Calculated properties

CaCrF5 (space group C2/c, monoclinic) was studied in r²SCAN+U, where its lattice vibrational entropy at 50 K equals 12.6 J/(mol K), its lattice vibrational entropy at 100 K equals 44.8 J/(mol K), its lattice vibrational entropy at 200 K equals 111.3 J/(mol K), its lattice vibrational entropy at 298 K equals 164.5 J/(mol K), its lattice vibrational entropy at 600 K equals 273.7 J/(mol K) and its lattice vibrational entropy at 1000 K equals 360.5 J/(mol K). Within r²SCAN+rVV10, Cu(HSeO3)2·2H2O (space group P21/c, monoclinic) is found to have a lattice vibrational entropy at 50 K of 24 J/(mol K), a lattice vibrational entropy at 100 K of 78 J/(mol K), a lattice vibrational entropy at 200 K of 184 J/(mol K), a lattice vibrational entropy at 298 K of 272 J/(mol K), a lattice vibrational entropy at 600 K of 473 J/(mol K) and a lattice vibrational entropy at 1000 K of 648 J/(mol K). Ca2Cu7Al3 (space group P2/m, monoclinic) was studied in r²SCAN, where its energy above the convex hull equals 5 meV/atom, its cohesion energy equals 3.77 eV atom⁻¹, its D(EF) equals 0.45 per eV per atom, its γ_band equals 12.6 mJ/(mol K²) and its mass density equals 5.34 g/cm3. Within PBEsol+DMFT, the (001) surface plane of TaNb2Si6 (space group C222, orthorhombic) (6.6 Å film) is found to have an electronic specific heat coefficient Cel/T of 18.711 mJ/(mol K²). Ba6ThO8 (space group Fm-3m, cubic) was studied in r²SCAN, harmonic, at constant volume, where its harmonic phonon specific heat Cph at 298 K using the r2SCAN functional equals 342 J/(mol K). AgPdF6 (space group P-1, triclinic) was studied in r²SCAN, where its heat capacity at 50 K and constant volume equals 40.0 J/(mol K), its heat capacity at 100 K and constant volume equals 85.6 J/(mol K), its heat capacity at 200 K and constant volume equals 140.0 J/(mol K), its heat capacity at 298 K and constant volume equals 165.6 J/(mol K), its heat capacity at 600 K and constant volume equals 189.6 J/(mol K) and its heat capacity at 1000 K and constant volume equals 196.0 J/(mol K). Within GGA-PBEsol, yttrium orthovanadate (YVO4) (space group I41/amd, tetragonal) is found to have a mean coefficient of linear thermal expansion at T = 300 K of 3.816 ppm/K, a Grüneisen γ(300 K) of 0.664, a Cp(300 K) of 111.72 J/(mol K) and an entropy at 298.15 K of 115.50 J/(mol K). Measurements on it find a linear thermal expansion coefficient of 7.3 10⁻⁶/K and a heat capacity of 115 J/(mol K) (zircon, 298 K). IrRhAl4 (space group C2/m, monoclinic) was studied in PBEsol+DMFT, where its electronic specific heat coefficient Cel/T equals 3.036 mJ/(mol K²).